Calculations on amorphous Ho<sub>2</sub>O<sub>3</sub> in contact with monolayer MoS<sub>2</sub> with dielectric-dependent PBE0 (remark: a learned potential made the glass; this method failed its lab check; 4f levels left out) yield a calculated insulator gap of 5.244 eV.
Calculations on amorphous P<sub>0.6</sub>Hf<sub>0.4</sub>O<sub>2.3</sub> in contact with 4H-SiC with dielectric-dependent PBE0 (remark: a learned potential made the glass) yield a calculated insulator gap of 8.503 eV.
With dielectric-dependent PBE0, we obtain for amorphous Ba<sub>0.9</sub>Al<sub>0.1</sub>O<sub>1.05</sub> in contact with 4H-SiC (remark: a learned potential made the glass) a calculated insulator gap of 4.111 eV.
With dielectric-dependent PBE0, we obtain for amorphous Ca<sub>2</sub>Sc<sub>2</sub>O<sub>5</sub> in contact with 4H-SiC (remark: a learned potential made the glass) a calculated insulator gap of 5.651 eV.